{"formula": "monoclinic Ga2PtSr8", "sg": "C2/m", "xc": "r2SCAN+rVV10", "electronic density of states N(EF) with SO coupling [per eV per atom]": 0.57}